CaHf7S12 (C2/m), compare: mixture by RPBE → volume in RPBE 22.38 Å³ per atom, formation energy in RPBE -1.519 eV per atom